* Ni14GaP (nickel gallium phosphide) (space group P4/mmm, tetragonal): r2SCAN product of resistivity and electron mean free path along the least favourable axis 12.4 ×10⁻¹⁶ Ω m², spin polarisation of the current 44 %